Computed values

When NaGeTaO5 (C2/c, #15) is calculated with r2SCAN shifted to the HSE06 gap, the E_onset (direct absorption, α = 1/μm) is 5.50 eV, the calculated energy difference ΔE (absorption onset minus band gap) is 0.34 eV, the E_onset (direct absorption, α = 10/μm) is 5.91 eV, the optical absorption coefficient for vertical transitions at a wavelength of 589 nm is 0.00 per μm and the ideal solar cell efficiency for a 0.5 μm thick absorber with direct absorption only is 0.0 %.